- ordered GeSe0.25S0.75 [P-1, #2], temperature: 600, bands: hse06, doping: 19: r2SCAN's bands fitted to HSE06's (with spin-orbit coupling) Eg used (HSE06+SOC, < 0 for band overlap) 1.60 eV
- Ag2ZnSiTe4 [Pmn21, #31], temperature: 600, bands: hse06, doping: 19: r2SCAN's bands fitted to HSE06's (with spin-orbit coupling) Eg used (HSE06+SOC, < 0 for band overlap) 0.95 eV